{"compound": "TiMo₃N₄", "space_group": "P6̄m2", "method": "r2SCAN", "compression modulus [GPa]": 355}
{"compound": "Sn₃Ge₃Se₃STe₂", "space_group": "Cm", "method": "r2SCAN", "remark": "doubtful", "average electron effective mass [mₑ]": 0.16}
{"compound": "Ba3Al2P4", "space_group": "Pnma", "system": "at 600 K", "method": "r2SCAN+rVV10", "phonon thermal conductivity in the a direction inside one 100 nm grain [W/(m·K)]": 0.65, "grain-interior phonon thermal conductivity parallel to b at 100 nm grain size [W/(m·K)]": 1.0, "single-grain lattice thermal conductivity κl (c axis, 100 nm grain) [W/(m·K)]": 0.67}
{"compound": "ScPdZnIn", "space_group": "F4̄3m", "method": "r2SCAN", "compression modulus [GPa]": 108}
{"compound": "Cs₂SeOF₄", "space_group": "Cmcm", "method": "HSE06", "calculated bandgap energy [eV]": 6.73}
{"compound": "Ba8Au3N", "space_group": "C222", "method": "r2SCAN", "mean atoms-in-molecules (AIM) charge on Ba [e]": 0.87, "mean atoms-in-molecules (AIM) charge on Au [e]": -1.70, "mean atoms-in-molecules (AIM) charge on N [e]": -1.88}
{"compound": "TlNpVCl₆", "space_group": "P3̄1c", "method": "r2SCAN+U", "absolute local spin moment on Np including SOC [Bohr magnetons]": 3.57, "absolute local spin moment on V including SOC [Bohr magnetons]": 2.50}
{"compound": "RbNiBr₃ (rubidium nickel tribromide)", "space_group": "P6₃/mmc", "method": "r2SCAN+U+rVV10", "B/G": 3.49, "longitudinal sound velocity [km/s]": 2.55, "shear wave velocity [km/s]": 1.16, "average sound velocity [km/s]": 1.31, "T_Debye [K]": 128, "amorphous limit of the lattice thermal conductivity [W/(m·K)]": 0.29}
{"compound": "CuAlSnSe₄", "space_group": "I4̄", "system": "Sn-on-Cu antisite defect", "method": "r2SCAN+rVV10 with HSE06 band edges", "remark": "further charges may be stable", "no-phonon line energy for electron trapping by the defect in charge state +2 [eV]": 1.18, "dFC (electron capture, initial charge state +2) [eV]": 0.44, "mean phonon energy ħω for electron capture at q = +2 [meV]": 22, "classical barrier height Eb for radiationless electron capture at defect charge +2 [eV]": 0.31, "vertical emission energy for radiative electron capture by the +2 state [eV]": 0.74, "PL band width W(300 K) for electron capture by the +2 state [eV]": 0.37}
{"compound": "Ba₉Bi₃N₂", "space_group": "P3̄m1", "method": "r2SCAN+rVV10", "free-carrier plasma frequency [eV]": 2.57, "root mean square (RMS) electron velocity on the Fermi surface [×10⁵ m/s]": 4.23, "product of electrical resistivity ρ and carrier mean free path λ [×10⁻¹⁶ Ω m²]": 32.7, "lowest Drude plasma frequency [eV]": 2.36, "ħω_p (max) [eV]": 2.66, "ρλ product along the best axis [×10⁻¹⁶ Ω m²]": 29.9}
{"compound": "ZnMnScS₄", "space_group": "Imma", "method": "r2SCAN", "remark": "elastically unstable", "ρ_calc [g/cc]": 3.56}
{"compound": "Sc₅ZrRu₆", "space_group": "Immm", "method": "r2SCAN", "calculated bandgap energy [eV]": 0.00}
{"compound": "SrCaTi₂N₄", "space_group": "P4mm", "method": "r2SCAN", "highest lattice vibrational frequency [cm^-1]": 872, "highest LO phonon frequency at Γ [cm^-1]": 872, "phonon band center [cm^-1]": 357, "Debye temperature from the mean phonon frequency [K]": 686, "largest gap in the phonon spectrum [cm^-1]": 0, "ZPVE [meV per atom]": 66.5}
{"compound": "LaPt", "space_group": "Cmcm", "method": "r2SCAN, from the optical spectrum", "free-carrier plasma frequency ωp [eV]": 5.31}
{"compound": "HT-copper(I) cyanide", "system": "on the lattice of AgCN", "method": "HSE06+D3", "remark": "doubtful: it relaxed to a cell whose proportions differ from the given one's by over 8%", "calculated smallest direct gap [eV]": 4.691, "mh* (harmonic average over directions) [mₑ]": 2.963, "G_Hill [GPa]": 9.55, "Hill Young's modulus EH [GPa]": 20.48, "elastic constant C11 [GPa]": 5.78, "elastic constant C12 [GPa]": 1.75}
{"compound": "a-Zr₀.₅La₀.₃₈Si₀.₁₂Ox", "method": "r2SCAN+rVV10", "remark": "a learned potential made the glass", "harmonic vibrational heat capacity per unit mass at 100 K [J/(g K)]": 0.180, "harmonic vibrational heat capacity per unit mass at 150 K [J/(g K)]": 0.267, "harmonic vibrational heat capacity per unit mass at 200 K [J/(g K)]": 0.332, "harmonic vibrational heat capacity per unit mass at 250 K [J/(g K)]": 0.379, "harmonic vibrational heat capacity per unit mass at 300 K [J/(g K)]": 0.413, "harmonic vibrational heat capacity per unit mass at 400 K [J/(g K)]": 0.456}
{"compound": "hcp technetium", "method": "r2SCAN", "density of electronic states at εF [per eV per atom]": 0.90}
{"compound": "La₂AuCu", "space_group": "Fm3̄m", "method": "PBEsol", "wavenumber of the lowest-lying optical phonon at the Brillouin zone centre (negative if imaginary) [cm^-1]": 58.14}
{"compound": "BaIrZn₂", "space_group": "Cmcm", "system": "193Ir Mössbauer spectrum", "method": "r2SCAN", "isomeric shift of iridium referred to Ir metal [mm/s]": 0.89}
{"compound": "Na₂AgYCl₆", "space_group": "R3", "method": "r2SCAN+rVV10", "VB1–VB2 splitting [eV]": 0.00}
{"compound": "ZrMo₄", "system": "(100) film, about 7 Å thick ({210} on the underlying cubic axes), with W for the outermost Mo", "method": "HSE12s+SOC", "density of states within about 0.2 eV of the Fermi energy [states/eV per atom]": 0.696}
{"compound": "CdZn₂S₃", "space_group": "I4̄m2", "system": "-1.5% biaxial strain in the (001) plane", "method": "PET-MAD-S 1.6 (machine-learned potential)", "strain energy Es [meV per atom]": 2.228, "average in-plane stress (tensile positive) [GPa]": -1.132}
{"compound": "C₃H₁₀I₃NO₃Pb", "space_group": "C2", "method": "HSE06", "calculated minimum direct band gap [eV]": 2.88, "calculated Eg^SOC [eV]": 2.26, "calculated min. direct gap (incl. SOC) [eV]": 2.32}
{"compound": "SiO₂ (silica)", "space_group": "P6₂22", "system": "-2.4% uniaxial strain along [0001]", "method": "G0W0+BSE", "ground-state direct-exciton binding energy [eV]": 1.179, "BSE refractive index at 589 nm": 1.525, "experimental value": "unstrained SiO2 (high (β) quartz, P6222): refractive index = 1.54 (at 589 nm, mean index, high-temperature form); unstrained SiO2 (α-quartz, P3121): exciton binding energy = 0.6 eV (single crystal, approximate, absorption edge minus first exciton peak)"}
{"compound": "SrMg₂Cu₉", "space_group": "P6₃/mmc", "method": "r2SCAN", "atomic volume [A^3/atom]": 14.8}
{"compound": "NaLaTe₂O₆", "space_group": "C2/c", "method": "r2SCAN", "mean Bader basin volume V_Bader of Na [Å^3]": 8.6, "mean Bader basin volume V_Bader of La [Å^3]": 18.6, "mean Bader basin volume V_Bader of Te [Å^3]": 18.0, "mean Bader basin volume V_Bader of O [Å^3]": 14.6}
{"compound": "Bi₂FeTiO₆", "space_group": "P1", "method": "r2SCAN+U", "mean Bader basin volume V_Bader of Bi [Å^3]": 18.0, "mean Bader basin volume V_Bader of Fe [Å^3]": 9.7, "mean Bader basin volume V_Bader of Ti [Å^3]": 7.0, "mean Bader basin volume V_Bader of O [Å^3]": 12.8}
{"compound": "Ba₆S₅Cl", "space_group": "C2/m", "method": "r2SCAN+rVV10", "formation energy per atom [eV/atom]": -2.44}
{"compound": "CaPbMn2F8", "space_group": "Cmmm", "method": "r2SCAN+U", "formation energy relative to the convex hull [meV per atom]": 69, "ρ_calc [g/cc]": 4.55, "ΔEf with SOC [eV/atom]": -3.084}
{"compound": "LaIrO₅", "space_group": "P1̄", "method": "r2SCAN", "G [GPa]": 31, "Young's modulus E [GPa]": 81}
{"compound": "Mn₂Fe₃Sb(PO₄)₆", "space_group": "R3", "method": "r2SCAN+U", "B/G": 2.37, "longitudinal sound velocity [km/s]": 7.76, "shear wave velocity [km/s]": 4.03, "average sound velocity [km/s]": 4.51, "T_Debye [K]": 579, "amorphous limit of the lattice thermal conductivity [W/(m·K)]": 1.6}
{"compound": "MnO(SeO₄)", "space_group": "C2/c", "system": "at 600 K", "method": "r2SCAN+U", "lattice thermal conductivity κL [W/(m·K)]": 4.0, "kL (no isotope scattering) [W/(m·K)]": 4.0, "lattice thermal conductivity at a grain size of 100 nm [W/(m·K)]": 3.4, "phonon thermal diffusivity [mm²/s]": 1.3, "isochoric heat capacity per unit volume [MJ/(m³ K)]": 3.11, "heat-capacity-weighted relative anharmonic linewidth (% of phonon frequency)": 3.9}